Calculated properties

Ge₂Rh₂Sm [I4/mmm] was studied in DFT (r2SCAN), where its width of the photon-energy range with hyperbolic dispersion equals 0.00 eV and its mean ε2 over 800–2500 nm (interband only, no Drude term) equals 30.

CaGaIrSn [Cmc2₁] was studied in DFT (r2SCAN), where its width of the photon-energy range with hyperbolic dispersion equals 0.00 eV and its mean ε2 over 800–2500 nm (interband only, no Drude term) equals 28.

AuInSn [P-1] was studied in DFT (r2SCAN), where its width of the photon-energy range with hyperbolic dispersion equals 0.00 eV and its mean ε2 over 800–2500 nm (interband only, no Drude term) equals 56.

Nb₆PtW [I4/mmm] was studied in DFT (r2SCAN), where its width of the photon-energy range with hyperbolic dispersion equals 0.00 eV and its mean ε2 over 800–2500 nm (interband only, no Drude term) equals 68.

In₅Mg [P6̄m2] was studied in DFT (r2SCAN), where its width of the photon-energy range with hyperbolic dispersion equals 0.00 eV and its mean ε2 over 800–2500 nm (interband only, no Drude term) equals 87.

Within r2SCAN+rVV10, AgBr₄Pb [P2₁/c] is found to have a width of the photon-energy range with hyperbolic dispersion of 0.00 eV and a mean ε2 over 800–2500 nm (interband only, no Drude term) of 5.1.

Au2Zn3Al [Cmcm] was studied in DFT (r2SCAN), where its width of the photon-energy range with hyperbolic dispersion equals 0.00 eV and its mean ε2 over 800–2500 nm (interband only, no Drude term) equals 35.

Within DFT (r2SCAN), Ag₅La₂Zn₅ [Pmmm] is found to have a width of the photon-energy range with hyperbolic dispersion of 0.00 eV and a mean ε2 over 800–2500 nm (interband only, no Drude term) of 46.